compound & symmetry & case & method & remark & result \\
\hline
La₂AgP₂O(40-3) surface & C2/m, monoclinic & P termination above O, from the bulk band edges & DFT-r2SCAN & - & surface EA 3.38 eV \\
HfZrO₄ & P-4m2, tetragonal & - & DFT-r2SCAN & - & per-atom electron population of the occupied Hf(5d) states 1.6; occupied Hf 5d band center relative to the valence band maximum -3.18 eV; per-atom electron population of the occupied Zr(4d) states 1.7; occupied Zr 4d band center relative to the valence band maximum -3.11 eV; per-atom electron population of the occupied O(2p) states 4.9; occupied O 2p band center relative to the valence band maximum -2.14 eV \\
Y₃Al & Pm-3m, cubic & - & DFT-PBEsol & - & B0 53 GPa \\
Y₃SbTe₆ & C2/m, monoclinic & - & r2SCAN+rVV10 & - & average volume per atom 34.7 A^3/atom \\
Sc₂Mn₃Ni & P6₃/mmc, hexagonal & - & DFT-r2SCAN & - & ε2^inter(0.5 eV) 50; ε2^inter(0.75 eV) 43; ε2^inter(1 eV) 42; ε2^inter(1.25 eV) 32; ε2^inter(1.5 eV) 30; ε2^inter(2 eV) 20 \\
SrMg5Al2 & Immm & - & DFT-r2SCAN & - & density 2.18 g/cm³; formation energy with respect to competing phases 34 meV per atom; cohesive energy Ec 2.28 eV/atom; electronic DOS g(EF) 0.36 per eV per atom \\
Ga(010) on top of Y₂O₃(110) & - & - & r2SCAN+rVV10 & this method failed a lab check: a work of adhesion's change between two substrates & ideal work of separation 1.00 J/m^2; work of adhesion (limited to the metal's work of cohesion) 1.00 J/m^2; Young contact angle θY 104 degrees \\
Rb3Y2BiSe6 & C2/m & - & r2SCAN shifted to the HSE06 gap + SOC & - & E_onset (direct absorption, α = 1/μm) 2.77 eV; calculated absorption onset energy minus bandgap 0.03 eV; E_onset (direct absorption, α = 10/μm) 2.78 eV; coefficient of direct absorption for 589 nm light 0.00 per μm; ideal solar cell efficiency η (thickness L = 0.5 μm, direct absorption) 7.5 % \\